First-principles data

When antifluorite sodium selenide is calculated with DFT-PBEsol, the VRH shear modulus G is 15.15 GPa, the Young's modulus (Voigt–Reuss–Hill average) is 37.83 GPa, the elastic tensor component C11 is 45.58 GPa, the elastic tensor component C12 is 14.82 GPa, the elastic tensor component C44 is 15.00 GPa and the maximum zone-centre phonon frequency ω_max of the modelled cell is 224.6 cm^-1.
We ran DFT-r2SCAN on NpGa6 [P4bm, tetragonal] and found that its max. atomic moment is 3.74 Bohr magnetons, its saturation magnetization is 0.00 T, its modulus of the electron spin polarization P(E_F) is 0.0 % and its energy of the lowest non-ferromagnetic order relative to the ferromagnetic state is -38 meV per magnetic atom.